Computed values

When the (100) surface of Co3Ag2Al (C2/m) (8.1 Å film) is calculated with PBEsol+DMFT, the electronic heat capacity coefficient is 142.68 mJ/(mol K²).